Computed values

compound & symmetry & functional & occupation n_3d per Fe atom & occupied Fe 3d band center relative to the Fermi level [eV] & occupation n_3d per Ni atom & occupied Ni 3d band center relative to the Fermi level [eV] & occupation n_5d per Ir atom & occupied Ir 5d band center relative to the Fermi level [eV] \\
\hline
Fe$_2$Ni$_3$Ir & P2$_1$/m & r2SCAN meta-GGA & 6.6 & -3.45 & 8.8 & -2.33 & 8.2 & -3.36 \\